crystal	space group	theory	result
iron pyrite (FeS2)	-	DFT-PBEsol	total magnetic moment per atom 0.00 μ_B/atom
Li2AlBO4	Pmn21	DFT-r2SCAN	heat of formation -2.71 eV per atom